At the PBE0 level, SnSi$_7$ [No. 115] (-1.2% biaxial strain in the (001) plane) shows a calculated band gap of 1.5 eV.

According to HSE06 hybrid DFT, Ag5Zn2F12 [C2/m] has a calculated band gap of 1.5 eV.

According to HSE06 hybrid DFT, Ti$_4$SnGeC$_2$ [No. 187] has a calculated band gap of 0.0 eV.

At the GGA-PBEsol level, a sheet of VF3 shows a calculated band gap of 0.0 eV.

At the HSE06 hybrid DFT level, C$_{16}$H$_{12}$N$_2$O$_6$Zn [No. 2] shows a calculated band gap of 3.8 eV.

At the HSE06 hybrid DFT level, LiBaYCl$_6$ [No. 163] shows a calculated band gap of 6.7 eV.

According to HSE06 hybrid DFT, Mn$_6$Rh$_5$Pd [No. 65] has a calculated band gap of 0.0 eV.

At the HSE06 hybrid DFT level, Cs$_3$Ca$_2$At$_2$Cl$_5$ [No. 139] shows a calculated band gap of 4.8 eV.

At the r2SCAN50 level, Ba$_2$SiO$_4$ (barium orthosilicate) [No. 11] (-3.6% biaxial strain in the (100) plane) shows a calculated band gap of 9.4 eV.

At the r2SCAN meta-GGA level, Na$_2$AgP$_4$O$_{12}$ [No. 15] shows a calculated band gap of 1.1 eV.

According to PBE0@PBE, CdZn$_2$S$_3$ [No. 156] (+1.6% biaxial strain in the (11-20) plane) has a calculated band gap of 3.1 eV.

According to GGA-PBEsol, ScZn$_2$ [No. 227] has a calculated band gap of 0.0 eV.

According to HSE06 hybrid DFT, CrWS$_4$ [No. 187] has a calculated band gap of 0.0 eV.

According to HSE06 hybrid DFT, RbAl6O2N5 [P-4m2] has a calculated band gap of 4.8 eV.

When WS2 (P63/mmc) is measured, the band gap is 1.35 eV (2H, single crystal, 300 K, indirect, optical absorption). According to GW (G0W0 from PBEsol), 2H-tungsten disulphide [No. 194] has a calculated band gap of 1.4 eV.

According to r2SCAN meta-GGA, L10 AuCu [P4/mmm] (-1% uniaxial strain along [100]) has a calculated band gap of 0.0 eV.